Calculated properties

Task: estimate the GGA-PBEsol result for cubic hafnium titanium nitride Hf3TiN (Pm-3m, no. 221).
Answer: Hill-averaged Poisson ratio 0.254, polycrystalline longitudinal elastic wave velocity v_l 4.972 km s⁻¹, aggregate shear-wave velocity V_S 2.856 km s⁻¹ and θ_D^el 366.7 K

Q: What does HSE give for TiCr2 (Fd-3m)?
A: The Hill-averaged Poisson ratio is 0.338, the polycrystalline longitudinal elastic wave velocity v_l is 7.264 km s⁻¹, the aggregate shear-wave velocity V_S is 3.591 km s⁻¹ and the θ_D^el is 510.8 K.

Q: What does HSE give for tetragonal SrCo2SiGe (I4mm, no. 107)?
A: The Hill-averaged Poisson ratio is 0.171, the polycrystalline longitudinal elastic wave velocity v_l is 5.405 km s⁻¹, the aggregate shear-wave velocity V_S is 3.405 km s⁻¹ and the θ_D^el is 435.9 K.

Q: What does GGA-PBEsol give for Hf3Al (Pm-3n) (on the lattice of Nb3Al)?
A: The Hill-averaged Poisson ratio is 0.321, the polycrystalline longitudinal elastic wave velocity v_l is 4.672 km s⁻¹, the aggregate shear-wave velocity V_S is 2.398 km s⁻¹ and the θ_D^el is 310.9 K.